Computed values

| Formula | Space group | Case | Method | Result |
|---|---|---|---|---|
| Rb2Mn2Co2H13 | Cm | - | r2SCAN | volumetric mass density 3.78 g/cm³; cohesive energy E_c 2.61 eV/atom |
| In3PAs2 | P3m1 | - | PBE | lowest optical phonon frequency at Γ (imaginary shown as negative) 37.81 cm^-1 |
| rhombohedral LiBeF3 | R-3c | - | r2SCAN | average volume per atom 9.3 Å³/atom |
| MgZnO2 | P-6m2 | -1% uniaxial strain along [1-100] | rigid-ion Morse (force field) | total energy per atom referenced to zero strain 0.188 meV atom⁻¹; uniaxial stress (tension positive) -0.530 GPa |
| GaN: GaN with 2 Mg added, and 2 Ga and 1 N removed, in charge state −1, structure cb88f5 | - | - | PBEsol | E_rel (start = 0) -0.59 eV |
| tetragonal LaMn2Ge2 | I4/mmm | - | PBEsol+DMFT at 600 K with a fixed double counting, paramagnetic | E_g (DMFT, paramagnetic) 0.0 eV; largest equal-time local moment along one axis in DMFT 3.54 μB; largest persistent on-site moment along one axis in the paramagnetic DMFT solution 3.3 μB |
| monoclinic Ca2Pt2Si | C2/c | - | PBEsol | net magnetization 0.00 μB per atom |
| monoclinic Mn7S2Cl10 | P2/m | - | r2SCAN+U+rVV10 | average volume per atom 21.8 Å³/atom |